Simulation summary

Al4Sb3N (#215) by DFT-r2SCAN → conventional cell volume (Z = 1) 184.6 Å³
AgMg2InSe4 (#8) by r2SCAN+rVV10 → conventional cell volume 427.5 Å³, number of atoms in the cell 16